Within r2SCAN+rVV10, Br2Cs3GeI3 (space group Cmcm) is found to have a cell volume V (Z = 4) of 1643 Å³.